| Compound | Space group | System | Functional | Remark | Result | measured |
|---|---|---|---|---|---|---|
| fergusonite HoNbO₄ | - | at 600 K | r2SCAN | - | median free path (heat carriers) 7.6 nm; median speed (heat carriers) 2.8 km/s; median lifetime (heat carriers) 2.3 ps | - |
| P-3m1 SnSe2(0001) on P4/nmm BiOBr(001) | - | - | r²SCAN+rVV10 | - | work of separation 0.208 J/m²; shortest distance across 3.63 Å; interface dipole -0.0183 eV | - |
| VCuAl₂ | P4/mmm | - | HISS | - | volume 13.3 Å³/atom | - |
| TiPt₂Al₄ | R3̄m | - | rSCAN | doubtful: it includes the strain energy of another functional's geometry | formation energy -0.94 eV/atom | - |
| In2Al4P3As3 | P3m1 | on the lattice of Ga2Al4P3As3 | r2SCAN | - | static dielectric constant 10.2 | - |
| monoclinic HfO₂ | - | pair made of oxygen-site sulfur and hafnium-site tantalum (SO–TaHf) | HSE06 | the host may rearrange around S_O–Ta_Hf(+7); S_O–Ta_Hf(+7) may not be converged; S_O(+8) may not be converged; a level of S_O–Ta_Hf may be missing | binding energy (positive if they attract) (Fermi level at the host's own trapped hole's level) -1.79 eV | - |
| Mg₂SiO₄ | I4̄2d | - | HSE06+BSE | - | binding energy of the lowest direct exciton 0.743 eV; energy of the lowest bright exciton 5.696 eV; refractive index at 589 nm with excitons 1.694 | Mg2SiO4 (forsterite): refractive index 1.65 (approximate mean index) |
| HgCd₃Cl₈ | R3̄m | chlorine-site oxygen (OCl), site 18h at 0.16 0.84 0.58, in equilibrium with the phases into which the crystal would decompose | r²SCAN+rVV10 with HSE06 band edges | - | formation energy with Fermi level at valence band top (charge +2) 0.92 eV; formation energy with Fermi level at valence band top (charge +1) 0.96 eV; formation energy with Fermi level at valence band top (charge 0) 2.12 eV; formation energy with Fermi level at valence band top (charge -1) 3.79 eV | - |
| Cu₂Au₃Zn | Cmmm | - | r2SCAN | - | wavelength (dip in reflectance) 410 nm; reflectance (dip in reflectance) 43 % | - |
| Ag6ZnGa8 | R-3 | - | r2SCAN | - | volume 18.2 Å³/atom | - |
| Tl₆MgBr₈ | Fm3̄m | - | r²SCAN+rVV10 | - | computed least direct gap 2.60 eV; computed band gap with spin-orbit coupling 2.34 eV | - |
| Ca3In2Si3O12 | Ia-3d | N on O's site, in the growth that favours it most | r²SCAN with HSE06 band edges | - | formation energy with Fermi level at valence band top (charge +2) -0.27 eV; formation energy with Fermi level at valence band top (charge +1) 1.01 eV; formation energy with Fermi level at valence band top (charge 0) 2.91 eV; formation energy with Fermi level at valence band top (charge -1) 5.89 eV | - |